First-principles data

r2SCAN+rVV10 run on 89.5HfO2-10.5Al2O3 glass (mol%) (remark: a learned potential made the glass; this method failed its lab check; its conductivities tend to be low) finished: vibrational thermal conductivity at 600 K in the Allen–Feldman model = 1.04 W/mK
r²SCAN run on Au2AgSr2 (space group Immm, No. 71) (remark: metallic, and in good metals electrons carry most of the heat) finished: B/G = 2.52, longitudinal speed of sound = 3.03 km/s, transverse wave speed cT = 1.55 km/s, Debye velocity = 1.73 km/s, Debye temperature = 173 K, glass limit of κ_lat = 0.38 W/mK
r2SCAN+rVV10 run on SnMgRb2S4 (space group I-4, No. 82) finished: hole eff. mass (ab plane) = 2.4 mₑ, hole mass parallel to the c-axis = 1.0 mₑ
r²SCAN run on Y2ZrRh2 (space group Immm) finished: mean Bader effective charge QB of Y = 1.57 e, mean Bader effective charge QB of Zr = 0.82 e, mean Bader effective charge QB of Rh = -1.98 e